First-principles data

When p-type conduction in HgCu2SiSe2S2 (space group C2) is calculated with r²SCAN with spin–orbit coupling (remark: The undoped crystal's own electrons and holes change the coefficient by 10 μV/K or more up to 10¹⁸ per cm³ at 600 K and up to 10¹⁹ at 900 K, and the second set's often at heavier doping and lower temperature too. Those values, of which some even have their sign reversed, hang on the gap, and on giving electrons and holes the same relaxation time. r2SCAN usually makes a gap too narrow. HSE06 gives these bands a gap of 1.19 eV), the (PF/τ)_max (300 K) is 22 ×10¹⁰ W/(m K² s), the (PF/τ)_max (600 K) is 56 ×10¹⁰ W/(m K² s) and the (PF/τ)_max (900 K) is 76 ×10¹⁰ W/(m K² s).
When electrons in HfTiSe4 (space group P2/m) is calculated with HSE06 with spin–orbit coupling, the maximum S²σ/τ at 300 K for abs(S) ≥ 100 μV/K is 22 ×10¹⁰ W/(m K² s).
When p-type conduction in ZrCuCsSe3 (space group Cmcm) is calculated with r²SCAN with spin–orbit coupling (remark: The undoped crystal's own electrons and holes change the coefficient by 10 μV/K or more up to 10¹⁹ per cm³ at 600 K and up to 10¹⁹ at 900 K, and the second set's often at heavier doping and lower temperature too. Those values hang on the gap, and on giving electrons and holes the same relaxation time. r2SCAN usually makes a gap too narrow. HSE06 gives these bands a gap of 0.95 eV), the (PF/τ)_max (300 K) is 6.2 ×10¹⁰ W/(m K² s), the (PF/τ)_max (600 K) is 13 ×10¹⁰ W/(m K² s) and the (PF/τ)_max (900 K) is 18 ×10¹⁰ W/(m K² s).
We ran r²SCAN with spin–orbit coupling on p-type conduction in GaIn3O6 (space group R-3) and found that its (PF/τ)_max (300 K) is 24 ×10¹⁰ W/(m K² s), its (PF/τ)_max (600 K) is 25 ×10¹⁰ W/(m K² s) and its (PF/τ)_max (900 K) is 24 ×10¹⁰ W/(m K² s).